formula	symmetry	method	remark	result
VGaAsO	P4/nmm	DFT (r2SCAN)	-	total spin moment per formula unit 0.00 μB
Sc2Ru3Co	R-3m	optB88-vdW	-	net moment 0.53 μB/formula unit
Y5IrTe4	R-3m	r2SCAN+rVV10	-	magnetic moment per formula unit 0.00 μB
Ti₂NbSn	#131	DFT (PBEsol)	-	net moment per formula unit 0.32 μB
CsAgZnTe₂	#14	r2SCAN+rVV10	-	total magnetic moment per formula unit 0.00 μB
YAlTe₃	#40	DFT (r2SCAN)	-	total magnetic moment per formula unit 0.00 μB
Fe5Ge	P4/mmm	DFT (PBEsol)	doubtful: it relaxed to a cell whose proportions differ from the given one's by over 8%	total magnetic moment 9.55 μB/formula unit
MoRuP₂	#194	DFT (r2SCAN)	-	net magnetic moment 0.00 μB per formula unit
CsAu₂F₇	#9	DFT (r2SCAN)	-	total spin moment per formula unit 0.00 μB
Na₄CuSc₂In₃ZrS₁₂	#11	r2SCAN+rVV10	-	total spin moment 0.00 μB/formula unit
Pd₅GeSb	#173	r2SCAN+rVV10	-	net magnetic moment 0.00 μB per formula unit
MgFeO₂	#47	hybrid DFT (HSE06)	-	total spin moment 0.00 μB per formula unit